* dyscrasite (Ag3Sb) in #25: r²SCAN conventional cell volume 78.71 Å³, number of atoms in the cell 4
* CaPbSn4 in Immm: GGA-PBEsol cell volume (Z = 2) 323.2 Å³
* BaZnS2O8 in P-3: MACE-MPA-0 (machine-learned potential) conventional cell volume 170.0 Å³, number of atoms in the cell 12, volume per atom 14.17 Å³
* AgAlSnS4 in #5: HSE06 unit cell volume (Z = 6) 1019 Å³, volume per atom 24.25 Å³
* RhAu in #141: r2SCAN+D3(BJ) unit-cell volume (Z = 4) 123.6 Å³, volume per atom 15.44 Å³
* Ce3CrN in #221: GGA-PBEsol (remark: doubtful) unit cell volume (5 atoms) 108.1 Å³, volume per atom 21.63 Å³
* SeS2 in Pa-3: r2SCAN+D3(BJ) cell volume 234.7 Å³, number of atoms in the cell 12
* Sr3Ru2O5Br2 in I4/mmm: LDA cell volume V 385.3 Å³, number of atoms in the cell 24
* Ge2BiNbO6 in #146: vdW-DF2 unit cell volume (hexagonal axes) 522.6 Å³, number of atoms in the cell 30
* NaBiO2 in P4mm: GGA-PBE conventional cell volume 67.61 Å³, number of formula units Z 1
* BaMgAu2 in #166: r²SCAN unit cell volume (hexagonal axes, 12 atoms) 323.6 Å³
* FeRhI6 in P-31m: r2SCAN+U+rVV10 cell volume V 278.0 Å³, number of formula units Z 1
* Nb5Co in #10: r²SCAN unit cell volume (6 atoms) 99.85 Å³
* KScO2 in #166: r2SCAN+rVV10 volume of the conventional unit cell (hexagonal axes, Z = 3) 162.0 Å³
* diamond-cubic germanium in #227: Tersoff (force field) unit cell volume 181.0 Å³, number of atoms in the cell 8
* La4RhAg3 in #25: r2SCAN+D3(BJ) conventional cell volume 215.6 Å³, number of formula units Z 1, volume per atom 26.95 Å³
* Ca4BiSe2Cl in #139: MACE-MPA-0 (machine-learned potential) volume of the unit cell (Z = 2) 457.8 Å³
* Ta2ZrC3 in #164: GGA-PBE volume of the conventional unit cell 70.47 Å³, number of atoms in the cell 6
* Lu7Ru2Te2 in Imm2: r²SCAN unit cell volume 545.6 Å³, number of atoms in the cell 22
* Ru3Ga2Sb2 in #12: GGA-PBE conventional cell volume 267.0 Å³, number of formula units Z 2, volume per atom 19.07 Å³
* hcp palladium in #194: PET-MAD-S 1.6 (machine-learned potential) volume of the conventional unit cell 30.05 Å³, number of atoms in the cell 2
* SbAlP2 in #115: PBE+D3(BJ) cell volume V (4 atoms) 97.01 Å³
* spinel nickel orthogermanate: MACE-MPA-0 (machine-learned potential) unit cell volume (Z = 8) 580.2 Å³, volume per atom 10.36 Å³
* L12 Ni3Sn in #221: SCAN+rVV10 volume of the conventional unit cell (Z = 1) 49.20 Å³
* calcium wolframate in #141: r²SCAN volume of the unit cell 360.7 Å³, number of atoms in the cell 24, volume per atom 15.03 Å³
* LiZrS2 in #160: r²SCAN unit cell volume (hexagonal axes) 219.7 Å³, number of formula units Z 3
* Co3Ge in Pm-3m: SevenNet-0 (machine-learned potential) unit cell volume 45.47 Å³, number of atoms in the cell 4, volume per atom 11.37 Å³
* antifluorite diberyllium boride: optB86b-vdW unit cell volume (Z = 4) 95.40 Å³, volume per atom 7.950 Å³
* Na2Zn3Te4 in #215: LDA cell volume (9 atoms) 253.2 Å³
* calcite-type gallium orthoborate in #167: TM cell volume V (hexagonal axes, 30 atoms) 260.9 Å³
* Ba3STe2 in I4/mmm: LDA volume of the unit cell 450.2 Å³, number of formula units Z 2
* TaO(AsO4) in P212121: r²SCAN unit cell volume (28 atoms) 426.2 Å³